Formula & Symmetry & System & Theory & Remark & Result \\
\hline
Zn₂PtY₃ & P3̄m1, no. 164 & - & PET-OMat-S (machine-learned potential) & - & B0 75 GPa \\
Zn₃Ru₂Y & P6/mmm, no. 191 & - & PET-OMat-S (machine-learned potential) & - & mean atomic volume 16.9 Å³/atom \\
Pt₃Ni₄V₂ & C2/m, no. 12 & - & r2SCAN & - & EFG tensor eigenvalue Vzz for V 1.16 ×10²¹ V/m²; vanadium electric field gradient (EFG) asymmetry parameter 0.44; abs(CQ) for V 1.46 MHz; highest ν_NQR(V) 0.307 MHz \\
Al₃In₃Y₂ & Pmmm, no. 47 & - & LDA (VWN) & - & computed band-gap energy 0.00 eV \\
Ca₂BO₃Cl & P2₁/c, no. 14 & absolute temperature 600 K & r2SCAN & - & median mean free path of heat-carrying phonons 9.0 nm; median group speed of heat-conducting phonon modes 3.1 km s⁻¹; median heat-carrier lifetime 2.7 ps \\
Nb₂CuLaO₇Cl & P4/mmm, no. 123 & - & r2SCAN & - & Nb–O nearest-neighbor distance 1.78 Å; Cu–O nearest-neighbor distance 1.82 Å; La–O nearest-neighbor distance 2.66 Å; Cu–Cl nearest-neighbor distance 2.73 Å \\
AlRuNb₄N₂ & P6̄m2, no. 187 & - & r2SCAN & - & density of states within about 0.2 eV of the Fermi energy 0.490 states/eV per atom \\
WTa₂Ti & P4/mmm, no. 123 & - & HISS+SOC & - & density of states within about 0.2 eV of the Fermi energy 0.942 states/eV per atom; average vF 4.451 10⁵ m/s \\
nickel orthosilicate & Fd3̄m, no. 227 & +1.5% (111) biaxial strain & HSE06 & - & lowest zone-centre optic mode frequency (negative when imaginary) 160.5 cm⁻¹ \\
Be₂MgS₃ & Cc, no. 9 & conduction electrons & HSE06 with spin–orbit coupling & - & Seebeck coefficient α for a doping density of 1e+18/cm³ at 900 K -552 μV/K; Seebeck coefficient α for a doping density of 1e+19/cm³ at 900 K -357 μV/K; Seebeck coefficient α for a doping density of 1e+20/cm³ at 900 K -190 μV/K \\
Ga₁₀Pb₃GeO₂₀ & C2/m, no. 12 & - & r2SCAN & - & heat of formation -1.93 eV atom⁻¹ \\
Co8PdS8 & Fm-3m & - & r2SCAN & - & plasma frequency 2.22 eV; vF,rms 2.61 ×10⁵ m/s; bulk resistivity × electron mean free path 26.9 ×10⁻¹⁶ Ω m² \\
Pm-3m BaNbO3(100) on Pm-3m Mg3NF3(100) & - & - & r2SCAN+rVV10 with HSE06 band edges & this method failed a lab check: a barrier's change between two metals on one substrate & Schottky barrier to the conduction band 1.34 eV; Schottky barrier to the valence band 4.15 eV \\
RuV₂Ti & F4̄3m, no. 216 & at 6 gigapascals & AM05 & - & density of states within about 0.2 eV of the Fermi energy 1.085 states/eV per atom; average vF 3.968 10⁵ m/s \\
AuPd₂AgF₈ & P1̄, no. 2 & - & r2SCAN+rVV10 & - & total magnetic moment per atom 0.00 μ_B/atom \\
Mo₂Ti₃Nb₄ & P3̄m1, no. 164 & - & PBEsol & - & second-order elastic constant C33 217.9 GPa; second-order elastic constant C44 47.04 GPa; Poisson's ratio νH in the Hill approximation 0.396; longitudinal sound velocity vl (polycrystalline) 5.361 km s⁻¹; transverse sound velocity vt of the polycrystalline aggregate 2.224 km s⁻¹; Debye temperature from elastic constants 294.1 K \\